With r²SCAN, we obtain for tetragonal Au1 Ge4 Rh3 Y2 in #115 a calculated bandgap of 0.00 eV.